{"compound": "Ti₂AlC (0001)/Zn₃P₂ (101) junction", "method": "r2SCAN+rVV10", "closest atomic contact across the interface [Å]": 2.47, "dipole potential step across the interface [eV]": 0.69}
{"compound": "CdPb₂SeTe₂", "space_group": "C2/m", "method": "TM", "computed band gap [eV]": 0.36}
{"compound": "ZnPdMgSr", "space_group": "R3m", "method": "r²SCAN", "electronic density of states near the Fermi level (within about 0.2 eV) [states/eV per atom]": 0.505, "mean carrier speed at the Fermi energy [10⁵ m/s]": 6.432, "intraband plasma frequency ω_p (isotropic average) [eV]": 5.373, "intraband plasma energy for polarisation parallel to the basal plane [eV]": 6.062, "Drude ħω_p (c-axis component) [eV]": 3.621, "ρ × λ (directional average) [10⁻¹⁶ Ω m²]": 13.23}
{"compound": "Pb₂AlCo₂", "space_group": "P3̄m1", "method": "HSE06", "remark": "without LO-TO splitting", "highest-frequency Γ mode without LO–TO splitting [cm^-1]": 347}
{"compound": "ZnPt₂Pd₂", "space_group": "Immm", "method": "r²SCAN", "ε_2^inter(3 eV)": 12, "ε_2^inter(5 eV)": 5.2}
{"compound": "Ni₃CoLa₂Si₄", "space_group": "P4̄m2", "method": "r²SCAN", "K_0 [GPa]": 122}
{"compound": "Nb₅Se₄", "space_group": "I4/m", "system": "lead-on-niobium substitution (Pb_Nb) (7-fold site), site fraction 1/15", "method": "PBEsol", "energy of substitution [eV]": 3.32}
{"compound": "La3PdAg2", "space_group": "Cmmm", "method": "r²SCAN", "EFG tensor eigenvalue V_zz for Pd [×10²¹ V/m²]": -5.62, "asymmetry parameter of the electric field gradient at Pd": 0.68, "size of the Pd NMR quadrupolar coupling C_Q [MHz]": 89.7, "highest pure quadrupole resonance frequency of palladium [MHz]": 25.1, "EFG tensor eigenvalue V_zz for Ag [×10²¹ V/m²]": -1.30, "asymmetry parameter of the electric field gradient at Ag": 0.78}
{"compound": "La3Pt3Bi4", "space_group": "I-43d", "system": "(100) surface, ending in half a plane of La2Pt2 over 2 Bi", "method": "r2SCAN+rVV10", "outward displacement of the outermost La atoms relative to the slab centre [Å]": -0.52, "outward displacement of the outermost Pt atoms relative to the slab centre [Å]": -0.60}
{"compound": "CuBiO₂", "space_group": "P2₁/m", "method": "r2SCAN+rVV10", "average second-order on-site IFC of Bi atoms [N/m]": 192, "average second-order on-site IFC of Cu atoms [N/m]": 190, "average second-order on-site IFC of O atoms [N/m]": 173}
{"compound": "TiZr₄Sc₃", "space_group": "Pmm2", "method": "r²SCAN", "remark": "metallic, and in good metals electrons carry most of the heat", "B/G ratio": 1.96, "longitudinal acoustic velocity [km s⁻¹]": 5.13, "transverse acoustic velocity [km s⁻¹]": 2.83, "Debye sound velocity v_D [km s⁻¹]": 3.15, "T_D [K]": 331, "glass limit of κ_lat [W/mK]": 0.75}
{"compound": "Na₂BSO₄F₃", "space_group": "P1̄", "method": "r²SCAN", "total (electronic + ionic) dielectric constant": 4.8}
{"compound": "WSeS (tungsten sulfide selenide)", "space_group": "P3̄m1", "method": "r2SCAN+rVV10", "stiffness matrix element C11 [GPa]": 229, "stiffness matrix element C12 [GPa]": 49.7, "stiffness matrix element C13 [GPa]": 10.6, "stiffness matrix element C33 [GPa]": 49.3, "stiffness matrix element C44 [GPa]": 15.8, "stiffness matrix element C14 [GPa]": 0.1}
{"compound": "Fddd Ag2SeO4(011) on F-43m VFeSb(110)", "method": "r2SCAN+rVV10", "interface separation energy [J/m²]": 3.32, "closest atomic contact across the interface [Å]": 1.71, "dipole potential step across the interface [eV]": 1.87}
{"compound": "tetragonal CHN", "system": "at 2 GPa", "method": "r2SCAN+rVV10", "effective mass of electrons [mₑ]": 1.27}
{"compound": "Ba₈Sb₄H₂O", "space_group": "I4/mmm", "method": "r2SCAN+rVV10", "ab-plane effective electron mass [mₑ]": 0.19, "m_e*[001] [mₑ]": 1.8}